## MgCdZn2S4 in P-42m
r²SCAN results
volume of the unit cell: 173.6 Å³
number of formula units Z: 1